First-principles data

Task: estimate the PBE+U result for Er$_{2}$V$_{2}$O$_{7}$ (space group Fd$\bar{3}$m).
Answer: unit cell volume 1017 Å³ and number of atoms in the cell 88

Q: What does GGA-PBEsol give for Ti$_{3}$Hf$_{2}$C$_{2}$N$_{3}$ (space group Cm)?
A: The unit cell volume is 209.5 Å³ and the number of formula units Z is 2.

Task: estimate the HSE result for Pb3Hf2O7 (space group Fmm2).
Answer: unit cell volume 744.5 Å³, number of atoms in the cell 48 and volume per atom 15.51 Å³

Q: What does MS-B86bl give for hexagonal NbB$_{2}$?
A: The unit cell volume (Z = 1) is 27.70 Å³.

Q: What does r²SCAN give for monoclinic RbLi2Ga2(BO3)3 (space group P2/c)?
A: The unit cell volume (34 atoms) is 396.4 Å³ and the volume per atom is 11.66 Å³.

Q: What does r²SCAN give for CaCoIrB$_{2}$ (space group I$\bar{4}$m2)?
A: The unit cell volume (Z = 2) is 137.5 Å³ and the volume per atom is 13.75 Å³.

Task: estimate the r²SCAN+D3(BJ) result for CaLi2 (space group I41/amd).
Answer: unit cell volume 332.1 Å³ and number of atoms in the cell 12

Q: What does Stillinger-Weber (force field) give for Cd3ZnS2Te2 (space group P3m1)?
A: The unit cell volume is 222.3 Å³ and the number of formula units Z is 1.

Q: What does r²SCAN give for Ca$_{2}$Pt$_{3}$Sb$_{4}$ (space group I4/mmm)?
A: The unit cell volume is 844.2 Å³, the number of atoms in the cell is 36 and the volume per atom is 23.45 Å³.

Task: estimate the GGA-PBEsol result for Cs$_{2}$AuGaCl$_{6}$ (space group Fm$\bar{3}$m).
Answer: unit cell volume (Z = 4) 1046 Å³ and volume per atom 26.16 Å³

Q: What does r²SCAN give for Mg6Rh5 (space group Immm)?
A: The unit cell volume is 351.3 Å³ and the number of atoms in the cell is 22.

Task: estimate the r²SCAN result for BaSrMg$_{7}$Pt (space group P4mm).
Answer: unit cell volume 282.7 Å³ and number of atoms in the cell 10

Q: What does r²SCAN+rVV10 give for MnGeP$_{2}$ (space group I$\bar{4}$2d)?
A: The unit cell volume is 325.8 Å³, the number of formula units Z is 4 and the volume per atom is 20.36 Å³.

Task: estimate the r²SCAN result for Hg3Zn4S3Te4 (space group R3m).
Answer: unit cell volume (hexagonal axes) 1150 Å³ and number of formula units Z 3

Q: What does GGA-PBEsol give for BeZn4S3Se2 (space group R3m)?
A: The unit cell volume (hexagonal axes, Z = 3) is 582.7 Å³.

Q: What does rev-vdW-DF2 give for SnWS3Se (space group C2/m)?
A: The unit cell volume (24 atoms) is 521.7 Å³.

Task: estimate the GFN1-xTB (tight binding) result for α-Si$_{3}$N$_{4}$.
Answer: unit cell volume 320.0 Å³ and number of formula units Z 4

Task: estimate the GGA-PBEsol result for B2 MgHg.
Answer: unit cell volume 40.61 Å³ and number of atoms in the cell 2

Task: estimate the GGA-PBE result for La$_{2}$CBr$_{2}$ (space group Ibam).
Answer: unit cell volume (Z = 4) 593.2 Å³

Task: estimate the r²SCAN result for HgP (space group C2/m).
Answer: unit cell volume 198.5 Å³ and number of formula units Z 4

Task: estimate the r²SCAN result for Ba$_{4}$Zn$_{3}$Fe$_{2}$Ge$_{3}$O$_{16}$ (space group P2$_{1}$).
Answer: unit cell volume 860.2 Å³ and number of formula units Z 2

Task: estimate the r²SCAN result for CoOs4Ir4Au (space group P-3m1).
Answer: unit cell volume (Z = 2) 284.0 Å³

Q: What does r²SCAN give for FeNi$_{2}$Cu (space group P4/mmm)?
A: The unit cell volume is 44.52 Å³ and the number of formula units Z is 1.

Q: What does r²SCAN+rVV10 give for MnCl$_{3}$ (space group C2/m)?
A: The unit cell volume is 368.0 Å³ and the number of formula units Z is 4.

Task: estimate the PET-OMat-S (machine-learned potential) result for LaMn$_{2}$Li$_{3}$ (space group P6/mmm).
Answer: unit cell volume (6 atoms) 119.7 Å³ and volume per atom 19.96 Å³

Q: What does revPBE give for antifluorite K$_{2}$O?
A: The unit cell volume is 288.6 Å³, the number of formula units Z is 4 and the volume per atom is 24.05 Å³.

Task: estimate the PET-OMat-S (machine-learned potential) result for PdNiSi$_{4}$ (space group R$\bar{3}$m) (remark: doubtful: it relaxed to a cell whose proportions differ from the given one's by over 8%).
Answer: unit cell volume (hexagonal axes) 267.1 Å³ and number of formula units Z 3

Task: estimate the HSE06+D3 result for Zn$_{2}$SiS$_{4}$ (space group Pnma).
Answer: unit cell volume (28 atoms) 576.0 Å³ and volume per atom 20.57 Å³

Q: What does PBE+D3(BJ) give for β-GaS (space group P63/mmc)?
A: The unit cell volume (8 atoms) is 171.8 Å³ and the volume per atom is 21.47 Å³.

Q: What does PET-OMat-S (machine-learned potential) give for Pd$_{7}$Cu (space group Fm$\bar{3}$m)?
A: The unit cell volume (Z = 4) is 477.4 Å³ and the volume per atom is 14.92 Å³.

Task: estimate the HSE06+D3 result for Ti$_{6}$TeS$_{14}$ (space group R$\bar{3}$).
Answer: unit cell volume (hexagonal axes) 1301 Å³ and number of formula units Z 3

Q: What does r²SCAN+rVV10 give for Na$_{2}$SiO$_{3}$ (space group Cmc2$_{1}$)?
A: The unit cell volume is 302.2 Å³ and the number of formula units Z is 4.